{"formula": "Sc6Pt13In4", "sg": "Im-3m", "xc": "r2SCAN", "energy above the ground-state hull [meV atom⁻¹]": 134, "energy of cohesion [eV/atom]": 5.62, "DOS at the Fermi level [per eV per atom]": 0.53, "band value of the electronic specific heat coefficient [mJ/(mol K²)]": 28.8, "crystal density [g/cm³]": 12.81, "SOC-corrected formation energy [eV/atom]": -0.908}
{"formula": "HfZr₃N", "sg": "Pm-3m", "xc": "r2SCAN", "energy above the ground-state hull [meV atom⁻¹]": 62, "energy of cohesion [eV/atom]": 6.42, "DOS at the Fermi level [per eV per atom]": 0.87, "band value of the electronic specific heat coefficient [mJ/(mol K²)]": 10.30, "crystal density [g/cm³]": 8.23, "SOC-corrected formation energy [eV/atom]": -0.781}
{"formula": "Nb₂Fe₅AlB₂", "sg": "P4/mbm", "xc": "r2SCAN", "energy above the ground-state hull [meV atom⁻¹]": 181, "energy of cohesion [eV/atom]": 5.46, "DOS at the Fermi level [per eV per atom]": 0.29, "band value of the electronic specific heat coefficient [mJ/(mol K²)]": 6.9, "crystal density [g/cm³]": 7.87}
{"formula": "CuAu₅Zn₄", "sg": "P4/mmm", "xc": "r2SCAN", "energy above the ground-state hull [meV atom⁻¹]": 9, "energy of cohesion [eV/atom]": 2.88, "DOS at the Fermi level [per eV per atom]": 0.25, "band value of the electronic specific heat coefficient [mJ/(mol K²)]": 5.9, "crystal density [g/cm³]": 14.15, "SOC-corrected formation energy [eV/atom]": -0.199}
{"formula": "HfPd₂Ag", "sg": "P4/mmm", "xc": "r2SCAN", "energy above the ground-state hull [meV atom⁻¹]": 63, "energy of cohesion [eV/atom]": 4.92, "DOS at the Fermi level [per eV per atom]": 0.31, "band value of the electronic specific heat coefficient [mJ/(mol K²)]": 2.92, "crystal density [g/cm³]": 12.29, "SOC-corrected formation energy [eV/atom]": -0.568}
{"formula": "Li2As", "sg": "P-62c", "xc": "r2SCAN", "energy above the ground-state hull [meV atom⁻¹]": 0.0, "energy of cohesion [eV/atom]": 2.75, "DOS at the Fermi level [per eV per atom]": 0.17, "band value of the electronic specific heat coefficient [mJ/(mol K²)]": 1.20, "crystal density [g/cm³]": 3.15}
{"formula": "Ta₂NbMo₂", "sg": "C2/m", "xc": "r2SCAN", "energy above the ground-state hull [meV atom⁻¹]": 29, "energy of cohesion [eV/atom]": 6.85, "DOS at the Fermi level [per eV per atom]": 0.74, "band value of the electronic specific heat coefficient [mJ/(mol K²)]": 8.75, "crystal density [g/cm³]": 12.66, "SOC-corrected formation energy [eV/atom]": -0.136}
{"formula": "MnIrGe₂", "sg": "P2₁", "xc": "r2SCAN", "energy above the ground-state hull [meV atom⁻¹]": 172, "energy of cohesion [eV/atom]": 4.67, "DOS at the Fermi level [per eV per atom]": 0.43, "band value of the electronic specific heat coefficient [mJ/(mol K²)]": 4.04, "crystal density [g/cm³]": 11.16, "SOC-corrected formation energy [eV/atom]": -0.131}
{"formula": "Ni₅AsSe₂", "sg": "I4/mmm", "xc": "r2SCAN+rVV10", "energy above the ground-state hull [meV atom⁻¹]": 23, "energy of cohesion [eV/atom]": 4.39, "DOS at the Fermi level [per eV per atom]": 0.71, "band value of the electronic specific heat coefficient [mJ/(mol K²)]": 13.28, "crystal density [g/cm³]": 7.59}
{"formula": "Eu₂MgNpO₆", "sg": "P-1", "xc": "r2SCAN", "energy above the ground-state hull [meV atom⁻¹]": 77, "energy of cohesion [eV/atom]": 5.99, "DOS at the Fermi level [per eV per atom]": 0.97, "band value of the electronic specific heat coefficient [mJ/(mol K²)]": 22.8, "crystal density [g/cm³]": 8.13, "SOC-corrected formation energy [eV/atom]": -3.272}
{"formula": "Ni₂Ga", "sg": "P6₃/mmc", "xc": "r2SCAN", "energy above the ground-state hull [meV atom⁻¹]": 32, "energy of cohesion [eV/atom]": 4.35, "DOS at the Fermi level [per eV per atom]": 0.39, "band value of the electronic specific heat coefficient [mJ/(mol K²)]": 2.76, "crystal density [g/cm³]": 9.05}
{"formula": "Ca₂IrB", "sg": "R3m", "xc": "r2SCAN+rVV10", "energy above the ground-state hull [meV atom⁻¹]": 34, "energy of cohesion [eV/atom]": 5.01, "DOS at the Fermi level [per eV per atom]": 0.55, "band value of the electronic specific heat coefficient [mJ/(mol K²)]": 5.16, "crystal density [g/cm³]": 5.26, "SOC-corrected formation energy [eV/atom]": -0.420}